First-principles data

cobalt distannide (100) on antimony triiodide (0001) by r²SCAN+rVV10 with HSE06 band edges (remark: this method failed a lab check: a barrier's change between two metals on one substrate) => Schottky barrier to the conduction band 0.29 eV, Schottky barrier to the valence band 1.90 eV
Mo₃B₂ (201) on silver selenate (011) by r²SCAN+rVV10 with HSE06 band edges (remark: this method failed a lab check: a barrier's change between two metals on one substrate) => Schottky barrier to the conduction band 0.117 eV, Schottky barrier to the valence band 1.92 eV
ditungsten boride on diamond (110) by r²SCAN with HSE06 band edges (remark: this method failed its lab check) => Schottky barrier to the conduction band 4.16 eV, Schottky barrier to the valence band 1.13 eV
Ti(0001) on Sr-ended SrHfO3(010) (orthorhombic perovskite structure) by r²SCAN+rVV10 with HSE06 band edges => Schottky barrier to the conduction band 1.15 eV
AlB2-type yttrium disilicide (112̄0) on Sr₃GeO (100) by r²SCAN+rVV10 with HSE06 band edges (remark: this method failed a lab check: a barrier's change between two metals on one substrate) => Schottky barrier to the conduction band 0.846 eV, Schottky barrier to the valence band -0.188 eV
Ti₂AlC (0001) on strontium molybdate (101) by r²SCAN+rVV10 with HSE06 band edges (remark: this method failed a lab check: a barrier's change between two metals on one substrate) => Schottky barrier to the conduction band 0.36 eV, Schottky barrier to the valence band 4.83 eV
Cl_i at the TiSi(111)/Si(001) interface, 1.12×10¹⁴ atoms/cm² by r²SCAN (remark: another sort of site lies lower; a lone dopant may differ; an idealized interface; this method failed its lab check) => electron Schottky barrier height 0.37 eV, hole Schottky barrier height 0.41 eV
Re(0001) on LaInO3(001) (orthorhombic perovskite structure) by r²SCAN+rVV10 with HSE06 band edges => Schottky barrier to the conduction band 1.30 eV
LaCu₂ (101̄1) on iron diarsenide (010) by r²SCAN+rVV10 with HSE06 band edges (remark: this method failed a lab check: a barrier's change between two metals on one substrate) => Schottky barrier to the conduction band 0.40 eV, Schottky barrier to the valence band 0.92 eV
P4132 Nb3Al2C(100) on Pca21 HfO2(100) by r²SCAN+rVV10 with HSE06 band edges (remark: this method failed a lab check: a barrier's change between two metals on one substrate) => Schottky barrier to the conduction band 1.80 eV, Schottky barrier to the valence band 4.24 eV
chromium (110)/strontium fluoride (111) by r²SCAN+rVV10 with HSE06 band edges => Schottky barrier to the conduction band 2.33 eV
monolayer phosphorene on TaN(110) by r²SCAN+rVV10 with HSE06 band edges (remark: the sheet didn't stay whole; this method failed a lab check: a barrier's change between two contacts, against spectra) => Schottky barrier to the conduction band 0.598 eV, Schottky barrier to the valence band 0.919 eV
Mo2B on AlN(10-10) by r²SCAN with HSE06 band edges (remark: this method failed its lab check) => Schottky barrier to the conduction band 2.78 eV, Schottky barrier to the valence band 2.83 eV
P6/mmm SrAg5(10-10) on R-3m CuCrO2(1-102) by r²SCAN+rVV10 with HSE06 band edges (remark: this method failed a lab check: a barrier's change between two metals on one substrate) => Schottky barrier to the conduction band 1.60 eV, Schottky barrier to the valence band 1.66 eV
hexagonal niobium nitride (101̄0) on strontium titanate (100) by r²SCAN+rVV10 with HSE06 band edges (remark: this method failed a lab check: a barrier's change between two metals on one substrate) => Schottky barrier to the conduction band 0.546 eV, Schottky barrier to the valence band 2.79 eV
chromium (110)/calcium zirconate (001) by r²SCAN+rVV10 with HSE06 band edges => Schottky barrier to the conduction band 0.901 eV
titanium trialuminide on 4H-SiC (0001) by r²SCAN with HSE06 band edges (remark: this method failed its lab check) => Schottky barrier to the conduction band 1.52 eV, Schottky barrier to the valence band 1.62 eV
tantalum diantimonide (101̄) on gallium phosphide (100) by r²SCAN+rVV10 with HSE06 band edges (remark: this method failed a lab check: a barrier's change between two metals on one substrate) => Schottky barrier to the conduction band 1.41 eV, Schottky barrier to the valence band 0.80 eV
Fm-3m Al(110) on Pnma YScO3(001) by r²SCAN+rVV10 with HSE06 band edges (remark: this method failed a lab check: a barrier's change between two metals on one substrate) => Schottky barrier to the conduction band 3.01 eV, Schottky barrier to the valence band 3.30 eV
ZrIr₃ (111) on barium orthovanadate (0001) by r²SCAN+rVV10 with HSE06 band edges (remark: this method failed a lab check: a barrier's change between two metals on one substrate) => Schottky barrier to the conduction band 1.08 eV, Schottky barrier to the valence band 4.26 eV
cerium (111)/lithium chloride (110) by r²SCAN+rVV10 with HSE06 band edges => Schottky barrier to the conduction band 2.50 eV
tungsten diphosphide on zinc oxide (101̄0) by r²SCAN with HSE06 band edges (remark: this method failed its lab check) => Schottky barrier to the conduction band -0.05 eV, Schottky barrier to the valence band 2.55 eV
gold (111)/Sr-ended strontium hafnate (010) by r²SCAN+rVV10 with HSE06 band edges => Schottky barrier to the conduction band 3.78 eV
tungsten disilicide on silicon (110), with segregated Se by r²SCAN with HSE06 band edges (remark: this method failed its lab check) => Schottky barrier to the conduction band 0.25 eV, Schottky barrier to the valence band 0.87 eV
Al(001) contact on As-terminated GaAs(001) with Ga replaced by Si at the interface, 1.56×10¹⁴ atoms/cm² by r²SCAN (remark: the Fermi level reaches a band edge; an idealized interface; this method failed its lab check on Si and Ge) => electron Schottky barrier height -0.02 eV, hole Schottky barrier height 0.98 eV
dicobalt silicide on c-BN (001) by r²SCAN with HSE06 band edges (remark: this method failed its lab check) => Schottky barrier to the conduction band 3.48 eV, Schottky barrier to the valence band 2.30 eV
P6422 TaSi2(10-10) on Cc Cu2SiSe3(010) by r²SCAN+rVV10 with HSE06 band edges (remark: this method failed a lab check: a barrier's change between two metals on one substrate) => Schottky barrier to the conduction band 0.84 eV, Schottky barrier to the valence band 0.58 eV
hafnium tritelluride (001) on silicon carbide (100) [F4̄3m] by r²SCAN+rVV10 with HSE06 band edges (remark: this method failed a lab check: a barrier's change between two metals on one substrate) => Schottky barrier to the conduction band -0.14 eV, Schottky barrier to the valence band 2.37 eV
amorphous Al0.6Y0.4O1.5 on GaAs by r²SCAN with hybrid band edges (remark: a learned potential made the glass; this method failed its lab check) => conduction band offset (CBO, Al₀.₆Y₀.₄O₁.₅ relative to GaAs) 2.099 eV, valence band offset (VBO, hole barrier) 3.305 eV
PrCd (110) on magnesium germanide (110) by r²SCAN+rVV10 with HSE06 band edges (remark: this method failed a lab check: a barrier's change between two metals on one substrate; 4f levels left out) => Schottky barrier to the conduction band 0.11 eV, Schottky barrier to the valence band 0.31 eV
Nb₄AlC₃ (0001) on tungsten disulfide (0001) by r²SCAN+rVV10 with HSE06 band edges (remark: this method failed a lab check: a barrier's change between two metals on one substrate) => Schottky barrier to the conduction band 0.61 eV, Schottky barrier to the valence band 0.89 eV
ML molybdenum diselenide/vanadium disulfide interface by r²SCAN+rVV10 with HSE06 band edges (remark: this method failed a lab check: a barrier's change between two contacts, against spectra) => Schottky barrier to the conduction band 1.48 eV, Schottky barrier to the valence band 0.327 eV